First-principles data

Within DFT-r2SCAN, rhombohedral TiTa3Cr8 [R3m] is found to have a ρλ along the worst axis of 13.1 ×10⁻¹⁶ Ω m².
Within DFT-r2SCAN, Ta2Cr3Ga [R-3m] is found to have a ρλ along the worst axis of 12.4 ×10⁻¹⁶ Ω m².
tetragonal Ba2AuZn3Ge4 [P-4m2] was studied in DFT-r2SCAN, where its ρλ along the worst axis equals 38.2 ×10⁻¹⁶ Ω m².
monoclinic Ca2Cu3Si2 [C2/m] was studied in DFT-r2SCAN, where its ρλ along the worst axis equals 26.8 ×10⁻¹⁶ Ω m².
Y4Zr2Sn3N3 [C2/c] was studied in DFT-r2SCAN, where its ρλ along the worst axis equals 60.5 ×10⁻¹⁶ Ω m².
orthorhombic LaPt2Al [Pnma] was studied in DFT-r2SCAN, where its ρλ along the worst axis equals 24.9 ×10⁻¹⁶ Ω m².
Within DFT-r2SCAN, orthorhombic V7C3 [Pnma] is found to have a ρλ along the worst axis of 25.7 ×10⁻¹⁶ Ω m².
monoclinic CoNi2Pt [Cm] was studied in DFT-r2SCAN, where its ρλ along the worst axis equals 10.7 ×10⁻¹⁶ Ω m² and its current spin polarization equals 50 %.
PrCo2As2 [I4/mmm] was studied in DFT-r2SCAN, where its ρλ along the worst axis equals 18.1 ×10⁻¹⁶ Ω m² and its current spin polarization equals 36 %.
Within r²SCAN+rVV10, monoclinic Sn6PTe3S2 [C2/m] is found to have a ρλ along the worst axis of 29.1 ×10⁻¹⁶ Ω m².
Within DFT-r2SCAN, MgAu6In [I4/mmm] is found to have a ρλ along the worst axis of 11.4 ×10⁻¹⁶ Ω m².
monoclinic LaMg11Zn [C2/m] was studied in DFT-r2SCAN, where its ρλ along the worst axis equals 27.9 ×10⁻¹⁶ Ω m².
Within DFT-r2SCAN, orthorhombic Ca2Pd7P4 [Pmn21] is found to have a ρλ along the worst axis of 35.5 ×10⁻¹⁶ Ω m².
Within DFT-r2SCAN, TaH [Cccm] is found to have a ρλ along the worst axis of 14.1 ×10⁻¹⁶ Ω m².
Within DFT-r2SCAN, Mg8NiZn2 [C2/m] is found to have a ρλ along the worst axis of 15.1 ×10⁻¹⁶ Ω m².
Tl2MnBr4Cl [P4/mmm] was studied in r²SCAN+U+rVV10, where its ρλ along the worst axis equals 91.3 ×10⁻¹⁶ Ω m² and its current spin polarization equals 100 %.